At the r2SCAN+rVV10 level, monoclinic tantalum triselenide (001) on cubic indium phosphide (110) (remark: this method failed a lab check: work of separation) shows a work of separation per unit area of 0.41 J m-2.
According to r2SCAN+rVV10, tetragonal NbPd3 (001) on cubic lithium zinc phosphide (110) (remark: this method failed a lab check: work of separation) has a work of separation per unit area of 2.54 J m-2.
According to r2SCAN+rVV10, hexagonal zirconium (10-11) on rhombohedral sodium lutetium sulfide (0001), lattice match 2 (remark: this method failed a lab check: work of separation) has a work of separation per unit area of 0.517 J m-2.
According to r2SCAN+rVV10, cubic potassium telluride (111) on orthorhombic dicalcium silicide (100) has a work of separation per unit area of 0.60 J m-2, a shortest nearest-neighbour distance across the interface of 3.17 angstrom and a potential step due to the interface dipole of -1.06 eV.
According to r2SCAN+rVV10, cubic yttrium dodecaboride (111) on cubic LaRh2 (111) has a work of separation per unit area of 4.43 J m-2, a shortest nearest-neighbour distance across the interface of 2.33 angstrom and a work function difference (YB12 minus LaRh2) of 2.81 eV.
At the r2SCAN+rVV10 level, silver (111) deposited on Al-terminated titanium aluminum carbide 312 (0001) (312 MAX structure) shows an interface separation energy of 2.39 J m-2, a work of adhesion Wad (at most 2γ_metal) of 2.39 J m-2, a Young's contact angle of 22 degrees and a film–substrate separation of 2.19 angstrom.
According to r2SCAN+rVV10, cubic rubidium selenide (110) on orthorhombic bismuth sulfide (100) has a work of separation per unit area of 0.45 J m-2, a shortest nearest-neighbour distance across the interface of 2.76 angstrom and a potential step due to the interface dipole of -1.32 eV.
At the r2SCAN+rVV10 level, trigonal ditantalum nitride (11-2-1) on cubic lead selenide (110) (remark: this method failed a lab check: work of separation) shows a work of separation per unit area of 1.97 J m-2.
According to r2SCAN+rVV10, tetragonal iron platinum (100) on rhombohedral lanthanum aluminate (10-14) (remark: this method failed a lab check: work of separation) has a work of separation per unit area of 1.64 J m-2.
At the r2SCAN+rVV10 level, cubic yttrium antimonide (100) on orthorhombic yttrium fluoride (010) (remark: this method failed a lab check: work of separation) shows a work of separation per unit area of 0.615 J m-2.
According to r2SCAN+rVV10, P4/nmm BiOBr(001) on Fd-3m Si(110), fit 3 has a work of separation per unit area of 0.193 J m-2, a shortest nearest-neighbour distance across the interface of 3.44 angstrom and a potential step due to the interface dipole of -0.0416 eV.
At the r2SCAN+rVV10 level, cubic Pd13Te3 (100) on cubic aluminum phosphide (100) (remark: this method failed a lab check: work of separation) shows a work of separation per unit area of 2.73 J m-2.
At the r2SCAN+rVV10 level, orthorhombic zinc orthostannate (101) [spinel (111)] on orthorhombic AlGaN2 (010) [wurtzite (10-10)] shows a work of separation per unit area of 2.18 J m-2, a shortest nearest-neighbour distance across the interface of 1.86 angstrom and a potential step due to the interface dipole of -1.01 eV.
According to r2SCAN+rVV10, P-3m1 MgO2H2(0001) on Fm-3m Ar(111) has a work of separation per unit area of 0.125 J m-2, a shortest nearest-neighbour distance across the interface of 2.60 angstrom and a potential step due to the interface dipole of 0.00795 eV.
According to r2SCAN+rVV10, Pnma HfSi(001) on Pnma ZrGe(001) has a work of separation per unit area of 3.78 J m-2, a shortest nearest-neighbour distance across the interface of 2.59 angstrom and a work function difference (HfSi minus ZrGe) of -0.0253 eV.
According to r2SCAN+rVV10, orthorhombic red lead (100) on cubic gallium arsenide (110) has a work of separation per unit area of 1.10 J m-2, a shortest nearest-neighbour distance across the interface of 1.74 angstrom and a potential step due to the interface dipole of 0.639 eV.